First-principles data

Q: What does DFT-PBEsol give for the point defect N_{O} (4-fold site) in KNb4O5F (P4/mmm) (1 in 15)?
A: The substitutional energy is 2.3 eV.

Q: What does DFT (LDA) give for the point defect Cu_{Cd} in BaCdAsF (P4/nmm) (1 in 8)?
A: The substitutional energy is 0.7 eV.